formula & symmetry & functional & remark & result \\
\hline
RuTi$_2$ & P-3m1 & HSE06 & another spin order may be lower & net moment 1.48 μB per formula unit \\
Pd$_2$NiTe$_4$ & P3m1 & vdW-DF-cx & - & net moment per formula unit 0.00 μB \\
TiHfC & C2/m & r2SCAN & - & total spin moment 0.00 μB per formula unit \\
PBr$_4$Cl$_3$ & P2$_1$/m & r2SCAN+D4 & - & net magnetic moment 0.00 μB per formula unit \\
Tl$_2$Se$_3$P$_2$F$_{12}$ & P1 & r2SCAN+rVV10 & - & total spin moment 0.00 μB per formula unit \\
Ti$_4$Fe$_{11}$O$_{20}$ & C2/c & r2SCAN+U & - & total magnetic moment 36.00 μB per formula unit \\
Fe$_3$V$_4$Nb$_2$N$_3$ & C2/c & r2SCAN & - & magnetic moment 0.00 μB per formula unit \\
Os$_2$Re$_6$HfScHo$_2$ & P3m1 & PBEsol & 4f moments left out & magnetic moment 0.00 μB/formula unit \\
aluminum antimonate & I4$_1$md & PBE & - & magnetic moment per formula unit 0.00 μB \\
ZnBe2I4Br2 & Ibam & rev-vdW-DF2 & - & total spin moment per formula unit 0.00 μB \\
Al$_4$GaSb$_5$ & Imm2 & r2SCAN & - & total spin moment per formula unit 0.00 μB \\
EuLiPSe$_4$ & Ama2 & BEEF-vdW & in its own antiferromagnetic order & total spin moment 0.00 μB per formula unit \\